Computed values

* orthorhombic MnFe3CoNi3 in Imm2: DFT-PBEsol volume of the unit cell 170.3 Å³, number of formula units Z 2, volume per atom 10.64 Å³
* Mg4In14Sb17 in P3m1: r2SCAN+rVV10 volume of the unit cell 1170 Å³, number of formula units Z 1, volume per atom 33.44 Å³
* rhombohedral MnSe in R-3m: DFT-PBEsol cell volume V (hexagonal axes, Z = 3) 111.6 Å³
* rock-salt LaP: MACE-MPA-0 (machine-learned potential) unit cell volume (Z = 4) 222.3 Å³
* monoclinic GaBr2 in C2/m: rev-vdW-DF2 volume of the unit cell (12 atoms) 385.9 Å³
* body-centered tetragonal In: PET-OMat-S (machine-learned potential) unit cell volume 54.90 Å³, number of atoms in the cell 2
* tetragonal KBe4As3 in P4/mmm: BEEF-vdW cell volume (8 atoms) 142.4 Å³
* rhombohedral In2Ga3P5 in R3m: PET-OMat-S (machine-learned potential) cell volume V (hexagonal axes) 692.0 Å³, number of formula units Z 3
* LuNbO4 in P2/c: DFT-r2SCAN unit cell volume 141.9 Å³, number of atoms in the cell 12, volume per atom 11.83 Å³
* cubic SnI4 in P-43m: r2SCAN+rVV10 unit cell volume 225.2 Å³, number of atoms in the cell 5
* Cs3TaS4 in I-43m: DFT-PBEsol volume of the conventional unit cell 575.8 Å³, number of formula units Z 2
* orthorhombic FePt14Ga in Amm2: DFT-r2SCAN cell volume 486.1 Å³, number of formula units Z 2, volume per atom 15.19 Å³